r2SCAN meta-GGA gives BaGa₂Al₄ (Cmmm) a unit cell volume (14 atoms) of 294.4 Å³ and a volume per atom of 21.03 Å³.

BEEF-vdW gives YPdZn (Cmcm) a cell volume of 242.1 Å³ and a number of formula units Z of 4.

r2SCAN meta-GGA predicts that WTeO₆ (P2₁) has a unit-cell volume (Z = 2) of 208.2 Å³.

MS-PBEl gives In₃CuAl₃Ge₂ (P-62m) a cell volume of 173.5 Å³, a number of formula units Z of 1 and a volume per atom of 19.28 Å³.

HSE06 hybrid DFT gives SrZnO2 (Pnma) a unit cell volume of 221.0 Å³, a number of formula units Z of 4 and a volume per atom of 13.81 Å³.

r2SCAN meta-GGA gives YNb4S8 (P63/mmc) a unit-cell volume (26 atoms) of 537.9 Å³.

MACE-MPA-0 (machine-learned potential) predicts that BaSr2Sn3O9 (P-3m1) has a unit cell volume of 212.1 Å³ and a number of formula units Z of 1.

DFT (PBE) predicts that Sr2HfMnO6 (P4/mmm) (remark: not the ground state) has a cell volume of 128.6 Å³ and a number of atoms in the cell of 10.